Simulation summary

r2SCAN with HSE06 band edges predicts that a Cl-on-O substitution in beta-barium orthotitanate (4e Wyckoff site, (x, y, z) = (0.14, 0.68, 0.64)) (remark: further charges may be stable) has a ZPL energy for hole capture by the 0 charge state of 4.35 eV, a Franck-Condon shift d_FC for capture of a hole by a center of charge 0 of 1.26 eV, an average vibrational quantum for hole capture by a center of charge 0 of 51 meV, a classical hole capture barrier (q = 0) of 1.88 eV, an E_em (radiative h⁺ capture, initial charge 0) of 3.08 eV and a spectral width of the emission at T = 300 K (h⁺ capture, initial q = 0) of 0.69 eV.
r2SCAN+rVV10 gives a (001)-oriented Sb8Se9S3 surface (space group P-1) (2 Se termination above 2 Sb and Se and, on the other side, 2 Se termination above 2 Sb and 2 Se) an average surface energy of 0.22 J/m² and a mean direction-averaged surface stress (tensile positive) of 0.2 N/m.